{"formula": "LiScIrSb", "sg": "#216", "xc": "GGA-PBE", "magnetic moment [μB per formula unit]": 0.00}
{"formula": "ScCoC2", "sg": "#129", "xc": "r²SCAN", "magnetic moment [μB per formula unit]": 0.00}
{"formula": "HfTiVMoO8", "sg": "#3", "xc": "GGA-PBE", "remark": "another spin order may be lower", "magnetic moment [μB per formula unit]": 2.77}
{"formula": "Ni2Sn", "sg": "I4/mmm", "xc": "r²SCAN", "magnetic moment [μB per formula unit]": 0.00}
{"formula": "PtCo5Al6", "sg": "#65", "xc": "HSE", "magnetic moment [μB per formula unit]": 4.98}
{"formula": "Ga2VO4", "sg": "Imma", "xc": "r²SCAN+U+rVV10", "magnetic moment [μB per formula unit]": 0.00}
{"formula": "chalcopyrite CuBSe2", "sg": "#122", "xc": "HSE", "magnetic moment [μB per formula unit]": 0.00}
{"formula": "CdGaAlTe4", "sg": "#7", "xc": "r²SCAN", "magnetic moment [μB per formula unit]": 0.00}
{"formula": "CaZnZrS4", "sg": "#91", "xc": "r²SCAN", "magnetic moment [μB per formula unit]": 0.00}
{"formula": "LuIrO4", "sg": "#58", "xc": "r²SCAN", "magnetic moment [μB per formula unit]": 0.00}
{"formula": "Pd3CdPb2", "sg": "P6/mmm", "xc": "r²SCAN", "magnetic moment [μB per formula unit]": 0.00}
{"formula": "Ca2NCl", "sg": "#166", "xc": "r²SCAN", "magnetic moment [μB per formula unit]": 0.00}
{"formula": "Mn4C2AsCl", "sg": "#187", "xc": "GGA-PBEsol", "remark": "another spin order may be lower", "magnetic moment [μB per formula unit]": 8.42}
{"formula": "GdScAl2", "sg": "#123", "xc": "r²SCAN", "magnetic moment [μB per formula unit]": 0.00}
{"formula": "FeI2", "sg": "P-3m1", "xc": "r²SCAN+rVV10", "magnetic moment [μB per formula unit]": 0.00}
{"formula": "LuMg2Ni", "sg": "#225", "xc": "GGA-PBEsol", "magnetic moment [μB per formula unit]": 0.00}
{"formula": "Ba3InRuIrO9", "sg": "#186", "xc": "r²SCAN", "magnetic moment [μB per formula unit]": 0.00}
{"formula": "Sc11Rh4In9", "sg": "Cmmm", "xc": "r²SCAN+rVV10", "remark": "the magnetic order is undecided", "magnetic moment [μB per formula unit]": 0.88}
{"formula": "Fe2GeO5", "sg": "#46", "xc": "HSE", "magnetic moment [μB per formula unit]": 0.00}
{"formula": "BaFe2AsN2", "sg": "#11", "xc": "r²SCAN", "magnetic moment [μB per formula unit]": 0.00}
{"formula": "NaBeP", "sg": "#194", "xc": "r²SCAN+rVV10", "magnetic moment [μB per formula unit]": 0.00}
{"formula": "GdTaRu4Si3", "sg": "#129", "xc": "r²SCAN", "magnetic moment [μB per formula unit]": 0.00}
{"formula": "La2SeS2", "sg": "#164", "xc": "HSEsol", "magnetic moment [μB per formula unit]": 0.00}
{"formula": "SrLa4Pt4", "sg": "#87", "xc": "r²SCAN", "magnetic moment [μB per formula unit]": 0.00}